Computed values

| Crystal | Theory | Result |
|---|---|---|
| ZrSi on top of CdSe(000-1) | r2SCAN meta-GGA | interface energy per unit area -0.14 J m⁻² |
| AgBr(100) grown on PbZrO3(001) | r2SCAN+rVV10 | interface separation energy 0.960 J m⁻²; minimum distance across the interface d_min 2.42 Å; interfacial dipole energy 1.22 eV |